DFT results

compound  symmetry  theory  result
KMgNpTe3  P21/m  r2SCAN+rVV10  b-axis hole mass mh,b 1.8 m_e; hole band mass in a direction inclined at 5° to [100] 4.3 m_e; hole eff. mass (5° from ab-plane normal) 29 m_e
K2CdZn2O4  C2/m  r²SCAN  b-axis hole mass mh,b 0.68 m_e
rhombohedral Bi₂TeSe₂  R3m  r2SCAN+rVV10  hole effective mass in the ab plane 0.33 m_e; effective mass of holes in the c direction 0.52 m_e
orthorhombic Y₃PS₆  Cmc2₁  r²SCAN  effective mass of holes in the c direction 0.54 m_e; hole mass along the a-axis 2.4 m_e; b-axis hole mass mh,b 9.0 m_e
triclinic C₄H₁₂N₂O₈P₂Zn₂  P-1  r2SCAN+rVV10  effective mass of holes in the c direction 9.2 m_e
orthorhombic TiTaO₄ (titanium tantalum oxide)  Cmm2  r2SCAN+U  hole mass along the a-axis 18 m_e; b-axis hole mass mh,b 21 m_e
orthorhombic CaLaCr₂O₆ (calcium lanthanum chromium oxide)  Pmn2₁  r2SCAN+U  b-axis hole mass mh,b 7.5 m_e; effective mass of holes in the c direction 8.8 m_e; hole mass along the a-axis 9.2 m_e
Tm6ReO12  R-3  r²SCAN  hole effective mass in the ab plane 19 m_e; effective mass of holes in the c direction 4.7 m_e
orthorhombic Ba₂CaF₆ (barium calcium fluoride)  Immm  r²SCAN  b-axis hole mass mh,b 10 m_e; hole mass along the a-axis 20 m_e; effective mass of holes in the c direction 21 m_e
monoclinic Na₂MgCo₃O₈ (sodium magnesium cobalt oxide)  C2/m  r2SCAN+U  b-axis hole mass mh,b 2.9 m_e; hole band mass in a direction inclined at 12° to [100] 7.6 m_e; hole eff. mass (12° from ab-plane normal) 17 m_e
trigonal ThAu₂P₂ (thorium gold phosphide)  P-3m1  r²SCAN  hole effective mass in the ab plane 0.21 m_e; effective mass of holes in the c direction 0.95 m_e
orthorhombic LaMnFeO₅ (lanthanum manganese iron oxide)  Pbam  r2SCAN+U  b-axis hole mass mh,b 0.52 m_e; effective mass of holes in the c direction 2.2 m_e; hole mass along the a-axis 4.3 m_e
orthorhombic K₃AsSe₄  Pnma  r2SCAN+rVV10  b-axis hole mass mh,b 1.8 m_e; hole mass along the a-axis 3.7 m_e; effective mass of holes in the c direction 4.1 m_e
orthorhombic Ba₂Ge (barium germanide)  Pnma  r²SCAN  b-axis hole mass mh,b 0.22 m_e; hole mass along the a-axis 1.1 m_e; effective mass of holes in the c direction 1.2 m_e
orthorhombic Fe₂OF₃  Pmn2₁  r2SCAN+U  hole mass along the a-axis 20 m_e; effective mass of holes in the c direction 46 m_e
monoclinic AgNbCl₆ (silver niobium chloride)  C2/m  r2SCAN+rVV10  effective mass of holes in the [101] direction 0.71 m_e; b-axis hole mass mh,b 3.5 m_e; hole effective mass at 2° from [10−1] 23 m_e
trigonal CsMnScCl₆ (cesium manganese scandium chloride)  P312  r2SCAN+U+rVV10  hole effective mass in the ab plane 8.5 m_e; effective mass of holes in the c direction 22 m_e
triclinic C₂₄H₃₈N₄NiO₄P₂S₄  P-1  r2SCAN+rVV10  hole band mass in a direction inclined at 12° to [100] 20 m_e; hole eff. mass (12° from ab-plane normal) 36 m_e
rhombohedral NaH₃F₄  R-3c  r²SCAN  hole effective mass in the ab plane 6.6 m_e; effective mass of holes in the c direction 4.3 m_e
monoclinic C₁₂H₁₄Cl₂O₄  C2/c  r2SCAN+rVV10  hole effective mass at 14° from [101] 8.9 m_e; hole effective mass at 13° from [10−1] 11 m_e
KNaLaCl5  C2/c  r2SCAN+rVV10  hole effective mass at 2° from [10−1] 1.5 m_e; b-axis hole mass mh,b 26 m_e; hole effective mass at 10° from [101] 38 m_e
monoclinic K₃AcU₂Te₆ (potassium actinium uranium telluride)  C2/m  r2SCAN+rVV10  hole mass along the a-axis 5.7 m_e; b-axis hole mass mh,b 6.0 m_e
tetragonal Fe₂Si₃ (iron silicide)  P-4c2  r²SCAN  hole effective mass in the ab plane 0.86 m_e; effective mass of holes in the c direction 0.26 m_e
CaMgS2  P4/mmm  r²SCAN  hole effective mass in the ab plane 0.91 m_e; effective mass of holes in the c direction 1.1 m_e